crystal & space group & functional & result \\
\hline
ZrAgNa$_2$F$_8$ & Cmmm & r²SCAN & volume of the conventional unit cell 352.8 Å³; number of atoms in the cell 24 \\
CrMo$_3$C$_4$ & Imm2 & MACE-MPA-0 (machine-learned potential) & volume of the conventional unit cell 158.2 Å³; number of formula units Z 2 \\
Bi$_2$Au$_7$ & R$\bar{3}$m & r²SCAN & cell volume V (hexagonal axes, 54 atoms) 1144 Å³ \\
ludlamite (H$_8$Fe$_3$P$_2$O$_{12}$) & - & r2SCAN+rVV10 & cell volume (50 atoms) 439.0 Å³; volume per atom 8.779 Å³ \\
ZnCa$_2$Sb$_2$ & Cmc2$_1$ & r2SCAN+rVV10 & cell volume 554.8 Å³; number of formula units Z 4 \\
Al$_2$Ga$_2$N$_3$P & Pm & LDA & unit cell volume (Z = 1) 101.4 Å³ \\
CoNbTi$_2$ & P4/mmm & PET-OMat-S (machine-learned potential) & unit-cell volume 61.59 Å³; number of atoms in the cell 4; volume per atom 15.40 Å³ \\
GaAl3PAs3 & Amm2 & PET-MAD-S 1.6 (machine-learned potential) & unit cell volume 356.6 Å³; number of atoms in the cell 16 \\
ordered Ba$_{0.25}$Sr$_{0.75}$HgIn & Pm & PET-OMat-S (machine-learned potential) & unit cell volume (12 atoms) 368.4 Å³ \\
Pd$_5$Fe$_3$ & Pm & MACE-MPA-0 (machine-learned potential) & volume of the conventional unit cell (Z = 1) 115.7 Å³ \\
Ga$_2$AlPAs$_2$ & Imm2 & PBE & conventional cell volume 272.1 Å³; number of atoms in the cell 12 \\
Ga$_2$NiO$_4$ & P4$_1$22 & r2SCAN+U & volume of the conventional unit cell (28 atoms) 282.5 Å³ \\